Calculated properties

- hexagonal LuAgSn in P6̄2m, hexagonal: DFT-r2SCAN unit cell volume (Z = 3) 202.7 Å³
- cubic CaF₂ in Fm3̄m, cubic: DFT-PBEsol unit cell volume 159.2 Å³, number of formula units Z 4
- monoclinic Ba₂LaTaO₆ in C2/m, monoclinic: DFT-PBE unit cell volume 331.1 Å³, number of atoms in the cell 20, volume per atom 16.56 Å³
- hexagonal HfTa₂Nb₃N₆ in P6̄m2, hexagonal: OFR2 unit cell volume 128.2 Å³, number of atoms in the cell 12
- tetragonal Gd₂MgSi₂ in P4/mbm, tetragonal: DFT-PBE unit cell volume (Z = 2) 223.0 Å³
- orthorhombic Ni₃Ru₂Al₆ in Immm, orthorhombic: DFT-r2SCAN unit cell volume 288.9 Å³, number of atoms in the cell 22
- hexagonal LaTiSn₃ in P6₃/mmc, hexagonal: DFT-r2SCAN unit cell volume (Z = 2) 256.0 Å³
- orthorhombic Pb₂SnSeTe₂ in Imm2, orthorhombic: DFT-r2SCAN unit cell volume 389.0 Å³, number of formula units Z 2
- RuCoPdNiSi8 in Cm: DFT-PBEsol unit cell volume 335.2 Å³, number of atoms in the cell 24, volume per atom 13.97 Å³
- monoclinic PbTiO₄ in P2/c, monoclinic: DFT-HSE06 unit cell volume (12 atoms) 140.3 Å³
- CoNi2Al3 in P-3m1: EAM (force field) unit cell volume 68.73 Å³, number of atoms in the cell 6
- orthorhombic ZrNi₅B₂ in Amm2, orthorhombic: DFT-r2SCAN unit cell volume 168.3 Å³, number of atoms in the cell 16, volume per atom 10.52 Å³
- Sc2SbTe in R3m: DFT-PBEsol unit cell volume (hexagonal axes, Z = 3) 296.7 Å³
- tetragonal Zn₂VP₂O₉ in I4cm, tetragonal: PBE+U unit cell volume (56 atoms) 754.3 Å³
- orthorhombic NbTi₃Si₄ in Pmmm, orthorhombic: revPBE unit cell volume 122.2 Å³, number of atoms in the cell 8
- hexagonal W₃Se₂Te₄ in P6̄m2, hexagonal: r²SCAN+rVV10 unit cell volume 222.2 Å³, number of formula units Z 1
- γ-Ta₅Si₃: DFT-PBE unit cell volume (Z = 2) 258.7 Å³
- Cs3NbSe3Te in R3m: r²SCAN+D3(BJ) unit cell volume (hexagonal axes, 24 atoms) 980.4 Å³
- orthorhombic NiSi in Pmmn, orthorhombic: DFT-r2SCAN unit cell volume (4 atoms) 45.22 Å³
- cubic SmRh₂ in Fd3̄m, cubic: MACE-MPA-0 (a learned potential that was trained on PBE), at its own relaxed structure and not DFT's unit cell volume (24 atoms) 447.6 Å³
- rhombohedral Sn₃Ge₂SiN₈ in R3m, rhombohedral: DFT-PBEsol unit cell volume (hexagonal axes, 42 atoms) 471.9 Å³
- Cu2HgGeS2Te2 in Fmm2: DFT-PBEsol unit cell volume 753.1 Å³, number of atoms in the cell 32
- monoclinic RbCr₃As₃ in P2₁/m, monoclinic: DFT-r2SCAN unit cell volume 334.7 Å³, number of formula units Z 2, volume per atom 23.91 Å³
- Li2Mo4O13 in P-1: DFT-r2SCAN unit cell volume 753.5 Å³, number of atoms in the cell 57
- CaLaCo4Si2 in P-6m2: DFT-r2SCAN unit cell volume (Z = 1) 146.5 Å³
- rhombohedral NiPSe₃ in R3̄, rhombohedral: r²SCAN+rVV10 unit cell volume (hexagonal axes, 30 atoms) 642.3 Å³
- NaMgAs in P4/nmm: DFT-PBEsol unit cell volume 136.3 Å³, number of atoms in the cell 6
- cubic MgSnF₆ in Fm3̄m, cubic: DFT-PBEsol unit cell volume 494.9 Å³, number of atoms in the cell 32, volume per atom 15.47 Å³
- monoclinic Ga(HF₂)F₂ in C2/c, monoclinic: r²SCAN+rVV10 unit cell volume (Z = 4) 245.3 Å³, volume per atom 10.22 Å³
- WCo2Ni in I-4m2: DFT-PBEsol unit cell volume 90.77 Å³, number of atoms in the cell 8
- CdZnSe2 in Cm: PET-OMAD-S (machine-learned potential) unit cell volume (16 atoms) 401.4 Å³
- tetragonal BaPdAl in P4/nmm, tetragonal: DFT-PBEsol unit cell volume (6 atoms) 159.4 Å³, volume per atom 26.56 Å³